{"formula": "BeLi2Si2", "sg": "I41/amd", "xc": "DFT-r2SCAN", "ρ_calc [g/cm³]": 2.00, "E_coh [eV/atom]": 3.42, "electronic density of states at the Fermi level N(EF) [per eV per atom]": 0.031}